Ta2TiCN2 (Amm2) by GGA-PBE -> cell volume V 139.2 Å³, number of formula units Z 2
Ti2PdIn (P4/mmm) by SevenNet-l3i5 (machine-learned potential) -> cell volume V (4 atoms) 70.05 Å³, volume per atom 17.51 Å³
Pt2WSSe5 (P3m1, #156) by rev-vdW-DF2 -> cell volume V (9 atoms) 188.9 Å³
HgAu2Li2Hf (Cm, #8) by GGA-PBEsol -> cell volume V (Z = 2) 207.9 Å³, volume per atom 17.32 Å³